Compound	Space group	Case	Method	Remark	Result
tetragonal ordered FeGa0.5Al0.5	P4/mmm	-	r2SCAN	-	calculated VBM–CBM gap 0.00 eV
orthorhombic BiLa6S4	Cmcm	-	r2SCAN+rVV10	-	bulk elastic modulus 71 GPa
cubic OsTaLiGe	F-43m	-	r2SCAN	-	energy above hull (E_hull) 0.0 meV per atom; cohesive energy (E_coh) 5.78 eV atom⁻¹; theoretical density 13.11 g cm⁻³; ΔH_f (incl. SOC) -0.390 eV atom⁻¹
triclinic C7H3O2N2Cl	P-1	-	r2SCAN+rVV10	-	minimum C–H interatomic distance 1.08 Å; minimum C–N interatomic distance 1.16 Å; minimum O–N interatomic distance 1.22 Å; shortest C–C bond length 1.38 Å; minimum C–Cl interatomic distance 1.71 Å
RbBaNbS4	P21/m	-	r2SCAN+rVV10	-	effective mass of holes in the b direction 0.72 m_0; hole mass m_h at 13 degrees from [10−1] 3.2 m_0; effective hole mass m_h parallel to [101] 14 m_0
tetragonal Nb21S8	I4/m	T = 600 K	r2SCAN	-	median mean free path Λ of thermal energy carriers 17 nm; median phonon group velocity (heat-carrying modes) 2.9 km s⁻¹; κ-weighted median phonon relaxation time 6.0 ps
C12H8AgN3O3S	P-1	-	r2SCAN+rVV10	-	hole effective mass at 8 degrees from the crystallographic a direction 2.9 m_0; hole mass m_h at 10 degrees from [111] 6.0 m_0; hole mass m_h at 12 degrees from [01−1] 33 m_0
hexagonal Ga5CrNb12C6	P-62m	-	r2SCAN	-	site magnetic moment (max.) 3.37 μ_B; saturation magnetic polarisation J_s 0.00 T; abs((N_↑ − N_↓)/(N_↑ + N_↓)) at E_F 0.00 %; energy of the lowest non-ferromagnetic order relative to the ferromagnetic state -22 meV per magnetic atom
cubic CdRbCs2F6	Fm-3m	-	r2SCAN	-	EFG tensor eigenvalue V_zz for Cs 0.00 ×10²¹ V/m²; EFG tensor eigenvalue V_zz for Rb 0.00 ×10²¹ V/m²; EFG tensor eigenvalue V_zz for Cd 0.00 ×10²¹ V/m²; EFG tensor eigenvalue V_zz for F 11.1 ×10²¹ V/m²; F quadrupolar asymmetry parameter η_Q 0.00
hexagonal Ba5As3O12Cl	P63/m	-	r2SCAN	-	energy above hull (E_hull) 0.0 meV per atom; cohesive energy (E_coh) 5.15 eV atom⁻¹; theoretical density 5.02 g cm⁻³
monoclinic PdCoLa4	C2/c	-	r2SCAN	-	Fermi-level DOS projected onto La 5d orbitals (per eV per La atom) 1.15; Fermi-level DOS projected onto La 4f orbitals (per eV per La atom) 0.11; Fermi-level DOS projected onto Co 3d orbitals (per eV per Co atom) 0.40; Fermi-level DOS projected onto Pd 4d orbitals (per eV per Pd atom) 0.12
rhombohedral Co3NiMgO8	R-3m	-	r2SCAN+U	-	electron effective mass m* 6.40 m_0
tetragonal Al5RuTi	P4/mmm	-3% biaxial strain in (001), no Poisson relaxation	rMS-RPBEl	-	calculated VBM–CBM gap 0.00 eV
orthorhombic Al3Ag2IrZr2Hf	Amm2	-	r2SCAN	-	mean imaginary dielectric constant ε₂ due to interband transitions at wavelengths of 800 to 2500 nm 30
rhombohedral SnFeNi2O6	R3	-	r2SCAN+U	-	bulk elastic modulus 195 GPa
monoclinic ScNiLaS3	P21/m	-	r2SCAN	-	volume 19.8 Å^3/atom
Y3C	Immm	-	r2SCAN+rVV10	-	bulk elastic modulus 59 GPa
Na3GeTe3	P21/c	-	r2SCAN+rVV10 shifted to the HSE06 gap	-	calculated absorption edge offset above E_g 0.03 eV; direct absorption edge (α = 10 μm⁻¹) 2.40 eV; absorption coefficient at 589 nm from direct transitions 1.2 per μm; ideal solar conversion efficiency of a 0.5 micron thick PV cell without phonon-assisted absorption 20.3 %
trigonal CrLiCs2I6	P-3m1	-	r2SCAN+SOC	-	Cr orbital magnetic moment (spin quantization axis along a) 0.056 μ_B
tetragonal GaAu2Hf	P4/mmm	-	SevenNet-l3i5 (machine-learned potential)	doubtful: it relaxed to a cell whose proportions differ from the given one's by over 8%; without LO-TO splitting	highest Γ-point phonon frequency 141 cm⁻¹
1T-TiS2	P-3m1	-	LDA	-	lowest optical phonon frequency at Γ (imaginary shown as negative) 197.8 cm⁻¹
monoclinic ordered Zr0.5Ti0.5N	C2/m	-	PET-OMat-S (machine-learned potential)	-	volume 10.9 Å^3/atom
AlPO4(10−12) covered by Rh(001)	-	-	r2SCAN+rVV10	-	interfacial separation 1.79 Å
tetragonal AlNi6Ti	P4/mmm	-	r2SCAN	-	unscreened Drude plasma frequency ħω_p 3.05 eV; lowest principal unscreened plasma frequency 2.80 eV; lowest volume plasmon energy E_p 13.51 eV; negative of the ratio of the real to the imaginary part of the permittivity at 633 nm 0.33; opaque-surface solar absorptance α_sol 36 %; visible light transmittance of a 10 nm film 15 %
(101) tetragonal Ga8FeY2 surface	P4/mmm	top layer a half-occupied layer of Ga, then Ga and Y	r2SCAN	-	tensile surface stress τ averaged over in-plane directions 1.4 N/m
trigonal Fr3LuP2O8	P-3m1	H at an interstitial site, in the growth limit that most favours this defect	r2SCAN with HSE06 band edges	-	E_f(q = +1, E_F = E_VBM) -1.71 eV; E_f(q = 0, E_F = E_VBM) 3.20 eV; E_f(q = -1, E_F = E_VBM) 6.99 eV
tetragonal BiLiF4	I41/a	CB electrons	HSE06+SOC	-	maximum S²σ/τ at 300 K 16 ×10¹⁰ W/(m K² s); maximum S²σ/τ at 600 K 17 ×10¹⁰ W/(m K² s); maximum S²σ/τ at 900 K 16 ×10¹⁰ W/(m K² s)
tetragonal CoNa2P2O7	-	-	r2SCAN+U shifted to the HSE06 gap	-	real part of the refractive index at 589 nm with the electric field perpendicular to c 1.59; n_c(589 nm) 1.58
monoclinic In4As2Se3	C2	-	r2SCAN+rVV10	-	theoretical density 5.48 g cm⁻³; energy above the convex hull of competing phases 7 meV per atom; cohesive energy (E_coh) 3.29 eV atom⁻¹
Li2BaTiO4	I-42m	-	r2SCAN	-	static k value 11.1
monoclinic C8H12FeKN8	C2/c	-	r2SCAN+rVV10	-	electron effective mass m* 48.00 m_0
tetragonal PtRh4Mg5	P4/mmm	-	r2SCAN	metallic, and in good metals electrons carry most of the heat	Pugh's ratio B/G 1.99; P-wave velocity V_P 5.17 km s⁻¹; transverse elastic wave velocity v_t 2.83 km s⁻¹; mean sound speed 3.16 km s⁻¹; Debye temperature T_D 383 K; minimal lattice thermal conductivity (k_min) 1.0 W/m·K